| compound | symmetry | theory | result |
|---|---|---|---|
| Cs3Mn2Br8 | R-3m | r2SCAN+U+rVV10 | Mn 3d partial density of states at the Fermi level per eV per Mn atom 0.72; Br 4p partial density of states at the Fermi level per eV per Br atom 0.79 |
| Ba2PdTaO6 | Fm-3m | r²SCAN | Ba 5d partial density of states at the Fermi level per eV per Ba atom 0.002; Pd 4d partial density of states at the Fermi level per eV per Pd atom 0.53; Ta 5d partial density of states at the Fermi level per eV per Ta atom 0.044; O 2p partial density of states at the Fermi level per eV per O atom 0.096 |
| La8Sb4Te3 | C2/m | r2SCAN+rVV10 | La 5d partial density of states at the Fermi level per eV per La atom 0.79; La 4f partial density of states at the Fermi level per eV per La atom 0.10; Sb 5s partial density of states at the Fermi level per eV per Sb atom 0.003; Sb 5p partial density of states at the Fermi level per eV per Sb atom 0.079; Te 5s partial density of states at the Fermi level per eV per Te atom 0.002; Te 5p partial density of states at the Fermi level per eV per Te atom 0.062 |
| Ti2TaRh3 | P4/mmm | r²SCAN | Ti 3d partial density of states at the Fermi level per eV per Ti atom 1.51; Ta 5d partial density of states at the Fermi level per eV per Ta atom 0.94; Rh 4d partial density of states at the Fermi level per eV per Rh atom 0.53 |
| YSc5In6 | Immm | r²SCAN | Y 4d partial density of states at the Fermi level per eV per Y atom 0.73; Sc 3d partial density of states at the Fermi level per eV per Sc atom 0.85; In 5s partial density of states at the Fermi level per eV per In atom 0.020; In 5p partial density of states at the Fermi level per eV per In atom 0.20 |
| CaPd4Al6 | P-6m2 | r²SCAN | Ca 3d partial density of states at the Fermi level per eV per Ca atom 0.32; Pd 4d partial density of states at the Fermi level per eV per Pd atom 0.16; Al 3p partial density of states at the Fermi level per eV per Al atom 0.30 |
| RhSn4 | I41/acd | r²SCAN | Rh 4d partial density of states at the Fermi level per eV per Rh atom 0.25; Sn 5s partial density of states at the Fermi level per eV per Sn atom 0.072; Sn 5p partial density of states at the Fermi level per eV per Sn atom 0.29 |
| VRu6Ga5 | Immm | r²SCAN | V 3d partial density of states at the Fermi level per eV per V atom 0.25; Ru 4d partial density of states at the Fermi level per eV per Ru atom 1.11; Ga 4s partial density of states at the Fermi level per eV per Ga atom 0.012; Ga 4p partial density of states at the Fermi level per eV per Ga atom 0.098 |
| Pt5Au | C2/m | r²SCAN | Pt 5d partial density of states at the Fermi level per eV per Pt atom 1.57; Au 5d partial density of states at the Fermi level per eV per Au atom 0.34 |
| CaPtIn | P-62m | r²SCAN | Ca 3d partial density of states at the Fermi level per eV per Ca atom 0.33; Pt 5d partial density of states at the Fermi level per eV per Pt atom 0.21; In 5s partial density of states at the Fermi level per eV per In atom 0.069; In 5p partial density of states at the Fermi level per eV per In atom 0.63 |
| CaScOsO6 | P-31c | r²SCAN | Ca 3d partial density of states at the Fermi level per eV per Ca atom 0.074; Sc 3d partial density of states at the Fermi level per eV per Sc atom 0.079; Os 5d partial density of states at the Fermi level per eV per Os atom 1.34; O 2p partial density of states at the Fermi level per eV per O atom 0.22 |
| BaPtTaO6 | P312 | r²SCAN | Ba 5d partial density of states at the Fermi level per eV per Ba atom 0.019; Pt 5d partial density of states at the Fermi level per eV per Pt atom 0.49; Ta 5d partial density of states at the Fermi level per eV per Ta atom 0.027; O 2p partial density of states at the Fermi level per eV per O atom 0.13 |